DFT results

Ba<sub>3</sub>RhZn in Pmmn, No. 59 was studied in r²SCAN+rVV10, where its reflectance (450 nm) equals 57 %, its reflectance (550 nm) equals 54 %, its reflectance (633 nm) equals 49 % and its reflectance (650 nm) equals 49 %.

Within r²SCAN+rVV10, CaBi<sub>2</sub>Cu<sub>2</sub>O<sub>4</sub>Te<sub>2</sub> in I4/mmm, No. 139 is found to have a reflectance (450 nm) of 19 %, a reflectance (550 nm) of 11 %, a reflectance (633 nm) of 9 % and a reflectance (650 nm) of 10 %.

Within DFT-r2SCAN, CaPd<sub>2</sub>Bi in Fm-3m, No. 225 is found to have a reflectance (450 nm) of 52 %, a reflectance (550 nm) of 61 %, a reflectance (633 nm) of 51 % and a reflectance (650 nm) of 47 %.

SrCa<sub>2</sub>Pd<sub>8</sub>Pt in R-3m, No. 166 was studied in DFT-r2SCAN, where its reflectance (450 nm) equals 53 %, its reflectance (550 nm) equals 60 %, its reflectance (633 nm) equals 62 % and its reflectance (650 nm) equals 62 %.

Sc<sub>4</sub>CN in P2/m, No. 10 was studied in DFT-r2SCAN, where its reflectance (450 nm) equals 26 %, its reflectance (550 nm) equals 25 %, its reflectance (633 nm) equals 28 % and its reflectance (650 nm) equals 31 %.

Within DFT-r2SCAN, YbPdPb in P-62m, No. 189 is found to have a reflectance (450 nm) of 51 %, a reflectance (550 nm) of 58 %, a reflectance (633 nm) of 59 % and a reflectance (650 nm) of 58 %.

ScHf<sub>2</sub>Al<sub>9</sub> in P4/mmm, No. 123 was studied in DFT-r2SCAN, where its reflectance (450 nm) equals 53 %, its reflectance (550 nm) equals 51 %, its reflectance (633 nm) equals 47 % and its reflectance (650 nm) equals 47 %.

Zr3Ga7 in C2/m was studied in DFT-r2SCAN, where its reflectance (450 nm) equals 56 %, its reflectance (550 nm) equals 56 %, its reflectance (633 nm) equals 55 % and its reflectance (650 nm) equals 54 %.

Within DFT-r2SCAN, filled skutterudite NdPt<sub>4</sub>Ge<sub>12</sub> is found to have a reflectance (450 nm) of 56 %, a reflectance (550 nm) of 45 %, a reflectance (633 nm) of 48 % and a reflectance (650 nm) of 48 %.

Within DFT-r2SCAN, ZrMn2Si2 in I4/mmm is found to have a reflectance (450 nm) of 44 %, a reflectance (550 nm) of 52 %, a reflectance (633 nm) of 53 % and a reflectance (650 nm) of 53 %.

Hf<sub>2</sub>Zr<sub>2</sub>Pd in C2/m, No. 12 was studied in DFT-r2SCAN, where its reflectance (450 nm) equals 52 %, its reflectance (550 nm) equals 55 %, its reflectance (633 nm) equals 60 % and its reflectance (650 nm) equals 61 %.

ScNiCuSn in F-43m was studied in DFT-r2SCAN, where its reflectance (450 nm) equals 43 %, its reflectance (550 nm) equals 46 %, its reflectance (633 nm) equals 56 % and its reflectance (650 nm) equals 55 %.

LuAuAl in P-62m, No. 189 was studied in DFT-r2SCAN, where its reflectance (450 nm) equals 47 %, its reflectance (550 nm) equals 55 %, its reflectance (633 nm) equals 56 % and its reflectance (650 nm) equals 57 %.

Within DFT-r2SCAN, Sc3RuAu2 in P4/mmm is found to have a reflectance (450 nm) of 37 %, a reflectance (550 nm) of 46 %, a reflectance (633 nm) of 48 % and a reflectance (650 nm) of 49 %.

TiTa2Si in Cmcm was studied in DFT-r2SCAN, where its reflectance (450 nm) equals 51 %, its reflectance (550 nm) equals 54 %, its reflectance (633 nm) equals 54 % and its reflectance (650 nm) equals 54 %.

Pd5Cu2Si in Pbam was studied in DFT-r2SCAN, where its reflectance (450 nm) equals 54 %, its reflectance (550 nm) equals 58 %, its reflectance (633 nm) equals 62 % and its reflectance (650 nm) equals 62 %.

Within DFT-r2SCAN, Sr4InSi3 in Pmm2 is found to have a reflectance (450 nm) of 42 %, a reflectance (550 nm) of 41 %, a reflectance (633 nm) of 38 % and a reflectance (650 nm) of 37 %.

Within DFT-r2SCAN, MgPt<sub>5</sub>Ga in P4/mmm, No. 123 is found to have a reflectance (450 nm) of 63 %, a reflectance (550 nm) of 56 %, a reflectance (633 nm) of 60 % and a reflectance (650 nm) of 61 %.

BaNb<sub>7</sub>O<sub>9</sub> in P4/mmm, No. 123 was studied in DFT-r2SCAN, where its reflectance (450 nm) equals 39 %, its reflectance (550 nm) equals 47 %, its reflectance (633 nm) equals 45 % and its reflectance (650 nm) equals 46 %.

Within DFT-r2SCAN, SrIrPd<sub>2</sub>Ga<sub>4</sub> in R-3m, No. 166 is found to have a reflectance (450 nm) of 41 %, a reflectance (550 nm) of 53 %, a reflectance (633 nm) of 55 % and a reflectance (650 nm) of 55 %.

Sc<sub>6</sub>Ge<sub>2</sub>PS<sub>3</sub> in C2/m, No. 12 was studied in DFT-r2SCAN, where its reflectance (450 nm) equals 36 %, its reflectance (550 nm) equals 40 %, its reflectance (633 nm) equals 42 % and its reflectance (650 nm) equals 42 %.

Y<sub>4</sub>Pt<sub>3</sub>Zn in Imm2, No. 44 was studied in DFT-r2SCAN, where its reflectance (450 nm) equals 44 %, its reflectance (550 nm) equals 46 %, its reflectance (633 nm) equals 61 % and its reflectance (650 nm) equals 63 %.

Within DFT-r2SCAN, SrCrCuAs<sub>2</sub> in I-4m2, No. 119 is found to have a reflectance (450 nm) of 36 %, a reflectance (550 nm) of 31 %, a reflectance (633 nm) of 32 % and a reflectance (650 nm) of 31 %.

Zr2Pd2AgAuIn2 in P-4m2 was studied in DFT-r2SCAN, where its reflectance (450 nm) equals 39 %, its reflectance (550 nm) equals 40 %, its reflectance (633 nm) equals 44 % and its reflectance (650 nm) equals 46 %.

MgNiIn in P21/m was studied in DFT-r2SCAN, where its reflectance (450 nm) equals 48 %, its reflectance (550 nm) equals 46 %, its reflectance (633 nm) equals 51 % and its reflectance (650 nm) equals 52 %.

Within DFT-r2SCAN, RhIrZn<sub>2</sub> in Fm-3m, No. 225 is found to have a reflectance (450 nm) of 50 %, a reflectance (550 nm) of 45 %, a reflectance (633 nm) of 45 % and a reflectance (650 nm) of 48 %.

Ca<sub>4</sub>NiZn<sub>3</sub> in Pmm2, No. 25 was studied in DFT-r2SCAN, where its reflectance (450 nm) equals 59 %, its reflectance (550 nm) equals 66 %, its reflectance (633 nm) equals 67 % and its reflectance (650 nm) equals 67 %.

Within DFT-r2SCAN, HfMoIr<sub>6</sub> in P4/mmm, No. 123 is found to have a reflectance (450 nm) of 62 %, a reflectance (550 nm) of 65 %, a reflectance (633 nm) of 63 % and a reflectance (650 nm) of 63 %.

Cu<sub>4</sub>AuZn<sub>4</sub> in I4/mmm, No. 139 was studied in DFT-r2SCAN, where its reflectance (450 nm) equals 60 %, its reflectance (550 nm) equals 57 %, its reflectance (633 nm) equals 82 % and its reflectance (650 nm) equals 86 %.

YAu<sub>2</sub>InGa in P4/nmm, No. 129 was studied in DFT-r2SCAN, where its reflectance (450 nm) equals 47 %, its reflectance (550 nm) equals 49 %, its reflectance (633 nm) equals 53 % and its reflectance (650 nm) equals 55 %.

Within DFT-r2SCAN, MnCo<sub>3</sub> in Pmmn, No. 59 is found to have a reflectance (450 nm) of 59 %, a reflectance (550 nm) of 61 %, a reflectance (633 nm) of 61 % and a reflectance (650 nm) of 62 %.

Ta<sub>3</sub>Nb<sub>2</sub>Mo<sub>2</sub> in R-3m, No. 166 was studied in DFT-r2SCAN, where its reflectance (450 nm) equals 55 %, its reflectance (550 nm) equals 56 %, its reflectance (633 nm) equals 58 % and its reflectance (650 nm) equals 58 %.